Ca11(CN2)2N6 in P42/mnm
functional: DFT (r2SCAN)
lattice vibrational entropy at 50 K: 28 J/(mol K)
lattice vibrational entropy at 100 K: 122 J/(mol K)
lattice vibrational entropy at 200 K: 331 J/(mol K)
lattice vibrational entropy at 298 K: 501 J/(mol K)
lattice vibrational entropy at 600 K: 849 J/(mol K)
lattice vibrational entropy at 1000 K: 1125 J/(mol K)

La-Ru-Ir compound La<sub>5</sub>Ru<sub>2</sub>Ir in No. 140
functional: DFT (r2SCAN)
distance to the convex hull: 67 meV/atom
cohesive energy E<sub>c</sub>: 5.30 eV atom⁻¹
total density of states (TDOS) at E<sub>F</sub>: 0.83 per eV per atom
Sommerfeld parameter γ from the bare DOS at E<sub>F</sub>: 15.76 mJ/(mol K²)
crystallographic density D<sub>x</sub>: 8.70 g/cm³
ΔE<sub>f</sub> with SOC: -0.371 eV atom⁻¹

AgTe2Se3 in Immm
functional: r²SCAN+rVV10
distance to the convex hull: 71 meV/atom
cohesive energy E<sub>c</sub>: 2.70 eV atom⁻¹
total density of states (TDOS) at E<sub>F</sub>: 0.41 per eV per atom
Sommerfeld parameter γ from the bare DOS at E<sub>F</sub>: 5.82 mJ/(mol K²)
crystallographic density D<sub>x</sub>: 6.69 g/cm³
ΔE<sub>f</sub> with SOC: 0.014 eV atom⁻¹

Mn5Si in C2/m
functional: DFT (r2SCAN)
distance to the convex hull: 59 meV/atom
cohesive energy E<sub>c</sub>: 3.60 eV atom⁻¹
total density of states (TDOS) at E<sub>F</sub>: 0.53 per eV per atom
Sommerfeld parameter γ from the bare DOS at E<sub>F</sub>: 7.50 mJ/(mol K²)
crystallographic density D<sub>x</sub>: 6.69 g/cm³